Calculated properties

[r2SCAN+U] MgMnCm₂O₆ (P2₁/c, no. 14): effective electron mass along c* = 5.0 m_0, conduction-band effective mass along a = 7.4 m_0, m_e* along b = 28 m_0
[DFT-LDA] ordered In₀.₂₅Al₀.₇₅Sb (P3m1, no. 156), biaxial ε_∥ = +3%, (112̄0) plane: softest optical mode frequency at q = 0 (negative if unstable) = 34.54 cm^-1
[r2SCAN meta-GGA] VNi₁₂As₃ (P4/mmm, no. 123): calculated energy gap = 0.00 eV
[r2SCAN meta-GGA] Zr₃ON (C2/m, no. 12), (1 3 1) slab: surface energy σ = 1.47 J m⁻²
[DFT (PBEsol)] TaNbCN (Pmma): bulk elastic modulus = 338 GPa
[r2SCAN meta-GGA] Sc₅Re₈Si₁₂ (Amm2, no. 38): scandium 3d density of states at the Fermi energy per eV per scandium atom = 0.26, rhenium 5d density of states at the Fermi energy per eV per rhenium atom = 0.37, silicon 3p density of states at the Fermi energy per eV per silicon atom = 0.068
[r2SCAN meta-GGA] Li₇SbO₆ (R3, no. 146): average phonon frequency of the Li atoms = 438 cm^-1, average phonon frequency of the Sb atoms = 238 cm^-1, average phonon frequency of the O atoms = 425 cm^-1
[r2SCAN meta-GGA] HfPt₂Zn₃ (P6/mmm, no. 191): average volume of hafnium atoms by Bader partitioning = 16.0 Å^3, average volume of platinum atoms by Bader partitioning = 20.3 Å^3, average volume of zinc atoms by Bader partitioning = 12.8 Å^3
[r2SCAN meta-GGA] Hf₆C₅O (C2/m, no. 12), neutral vacant Hf site (site 1 of 2), 36 atoms/cell: mean outward relaxation of the nearest neighbours around the defect = 0.110 Å, greatest distance moved by any host atom = 0.131 Å
[r2SCAN meta-GGA] Fr₂RbYF₆ (Fm3̄m, no. 225): average volume of francium atoms by Bader partitioning = 42.2 Å^3, average volume of rubidium atoms by Bader partitioning = 24.1 Å^3, average volume of yttrium atoms by Bader partitioning = 12.1 Å^3, average volume of fluorine atoms by Bader partitioning = 18.0 Å^3
[r2SCAN-L] CuAu₂InSb₂ (P4̄m2, no. 115): D(E) averaged from about 0.2 eV below to about 0.2 eV above E_F = 0.350 states/eV per atom
[HSE06 hybrid DFT] NbWMn₄ (P3̄m1, no. 164), biaxial ε_∥ = +2%, (0001) plane: cell volume per atom = 12.6 Å³ per atom
[r2SCAN meta-GGA] CaAu₂Ge (Cmcm, no. 63): lightness (L*) = 75, a* value = -2, b* (CIELAB color) = -6, colour coordinate C* (CIELAB) = 7
[r2SCAN+rVV10] a-In₀.₆Sn₀.₄O₁.₇ (remark: a learned potential made the glass): density = 6.80 g/cm3
[r2SCAN+rVV10 with HSE06 band edges] ordered GaSe₀.₇₅S₀.₂₅ (P6₃mc, no. 186), vacant Se site, Wyckoff 2a (0, 0, 0.36), at the chemical potential limit that most favors the defect: defect formation energy E^f for a mid-gap Fermi level = 1.52 eV
[r2SCAN meta-GGA] BaAgInF₆ (P312, no. 149): mean Bader charge on silver atoms = 0.78 e, mean Bader charge on barium atoms = 1.77 e, mean Bader charge on indium atoms = 2.19 e, mean Bader charge on fluorine atoms = -0.79 e